Computed values

With r2SCAN, we obtain for HfNbAl4 [F-43m] an ε_2^inter(3 eV) of 19 and an ε_2^inter(5 eV) of 14.

With r2SCAN, we obtain for CaIrB [Cmce] an ε_2^inter(3 eV) of 9.3 and an ε_2^inter(5 eV) of 4.8.

With r2SCAN, we obtain for Hf4AuAlN2 [P-6m2] an ε_2^inter(3 eV) of 14 and an ε_2^inter(5 eV) of 5.7.

With r2SCAN, we obtain for PdPt3Zn7 [Cmcm] an ε_2^inter(3 eV) of 9.1 and an ε_2^inter(5 eV) of 7.7.

With r2SCAN, we obtain for hafnium silicon selenide (HfSiSe) [P4/nmm] an ε_2^inter(3 eV) of 11 and an ε_2^inter(5 eV) of 11.

With r2SCAN, we obtain for Sc3RuCu2 [Cmmm] an ε_2^inter(0.5 eV) of 82, an ε_2^inter(0.75 eV) of 44, an ε_2^inter(1 eV) of 22, an ε_2^inter(1.25 eV) of 11, an ε_2^inter(1.5 eV) of 7.6 and an ε_2^inter(2 eV) of 10.

With r2SCAN, we obtain for La3Au2Al4 [C2/m] an ε_2^inter(3 eV) of 9.0 and an ε_2^inter(5 eV) of 8.0.

With r2SCAN, we obtain for Ca3LaAu2 [Pmc2_1] an ε_2^inter(0.5 eV) of 89, an ε_2^inter(0.75 eV) of 55, an ε_2^inter(1 eV) of 31, an ε_2^inter(1.25 eV) of 25, an ε_2^inter(1.5 eV) of 20 and an ε_2^inter(2 eV) of 11.